formula & symmetry & functional & result \\
\hline
KBi3O4I2 & Amm2 & r²SCAN shifted to the HSE06 gap & energy at which direct absorption first reaches 1 per micrometre 3.08 eV; calculated E_onset − Eg 0.42 eV; direct absorption coefficient at 589 nm 0.00 per μm; ideal solar cell efficiency for a 0.5 μm thick absorber with direct absorption only 3.1 % \\
C8H8Cl2O4S & P-1 & r²SCAN+rVV10 shifted to the HSE06 gap & energy at which direct absorption first reaches 1 per micrometre 4.41 eV; calculated E_onset − Eg 0.07 eV; energy at which direct absorption first reaches 10 per micrometre 6.30 eV; direct absorption coefficient at 589 nm 0.00 per μm; ideal solar cell efficiency for a 0.5 μm thick absorber with direct absorption only 0.0 % \\
K10PbHf3Mo12O48 & R-3 & r²SCAN shifted to the HSE06 gap & energy at which direct absorption first reaches 1 per micrometre 4.14 eV; calculated E_onset − Eg 0.08 eV; energy at which direct absorption first reaches 10 per micrometre 4.66 eV; direct absorption coefficient at 589 nm 0.00 per μm; ideal solar cell efficiency for a 0.5 μm thick absorber with direct absorption only 0.0 % \\
Sr2YbTaO6 & P21/c & r²SCAN shifted to the HSE06 gap & energy at which direct absorption first reaches 1 per micrometre 5.21 eV; calculated E_onset − Eg 0.02 eV; energy at which direct absorption first reaches 10 per micrometre 8.17 eV; direct absorption coefficient at 589 nm 0.00 per μm; ideal solar cell efficiency for a 0.5 μm thick absorber with direct absorption only 0.0 % \\
C9H8CuN4O3 & P-1 & r²SCAN+rVV10 shifted to the HSE06 gap & energy at which direct absorption first reaches 1 per micrometre 3.43 eV; calculated E_onset − Eg 0.13 eV; energy at which direct absorption first reaches 10 per micrometre 4.03 eV; direct absorption coefficient at 589 nm 0.00 per μm; ideal solar cell efficiency for a 0.5 μm thick absorber with direct absorption only 0.8 % \\
bismuth scandium oxide (BiScO3) & C2/m & r²SCAN shifted to the HSE06 gap & energy at which direct absorption first reaches 1 per micrometre 4.01 eV; calculated E_onset − Eg 0.70 eV; energy at which direct absorption first reaches 10 per micrometre 4.08 eV; direct absorption coefficient at 589 nm 0.00 per μm; ideal solar cell efficiency for a 0.5 μm thick absorber with direct absorption only 0.0 % \\
KCu2Mg2V3O12 & C2/c & r²SCAN shifted to the HSE06 gap & energy at which direct absorption first reaches 1 per micrometre 3.61 eV; calculated E_onset − Eg 0.14 eV; energy at which direct absorption first reaches 10 per micrometre 3.67 eV; direct absorption coefficient at 589 nm 0.00 per μm; ideal solar cell efficiency for a 0.5 μm thick absorber with direct absorption only 0.7 % \\
BaCa2F8 & C2/m & r²SCAN shifted to the HSE06 gap & energy at which direct absorption first reaches 1 per micrometre 2.90 eV; calculated E_onset − Eg 0.07 eV; energy at which direct absorption first reaches 10 per micrometre 2.94 eV; direct absorption coefficient at 589 nm 0.00 per μm; ideal solar cell efficiency for a 0.5 μm thick absorber with direct absorption only 5.6 % \\